Computed values

CaZrO3 in No. 63 was studied in r²SCAN, where its cell volume (40 atoms) equals 523.6 Å³ and its volume per atom equals 13.09 Å³.